tetragonal Mg-Au-Ga compound Mg5Au4Ga4 (I4/m); r2SCAN; states at Fermi level with spin-orbit coupling: 0.30 per eV per atom
orthorhombic Pt-Ni-Al compound Pt2NiAl (Cmmm); r2SCAN; states at Fermi level with spin-orbit coupling: 0.54 per eV per atom; cohesive energy with spin-orbit coupling: 5.26 eV/atom
orthorhombic Ca-Pt-Bi compound Ca3PtBi2 (Pnma); r2SCAN+rVV10; states at Fermi level with spin-orbit coupling: 0.04 per eV per atom
cubic Mn2Pt6B (manganese platinum boride) (Fm-3m); r2SCAN; states at Fermi level with spin-orbit coupling: 0.38 per eV per atom; cohesive energy with spin-orbit coupling: 5.34 eV/atom
rhombohedral K4LiPu3O8 (potassium lithium plutonium oxide) (R-3m); r2SCAN; states at Fermi level with spin-orbit coupling: 0.50 per eV per atom
orthorhombic Ba2InZrTe5 (barium indium zirconium telluride) (Cmc2_1); r2SCAN+rVV10; states at Fermi level with spin-orbit coupling: 0.20 per eV per atom
orthorhombic Sr3SnN (strontium tin nitride) (Cmmm); r2SCAN+rVV10; states at Fermi level with spin-orbit coupling: 0.08 per eV per atom
Zr2Ir3In2 (R-3m); r2SCAN; states at Fermi level with spin-orbit coupling: 0.28 per eV per atom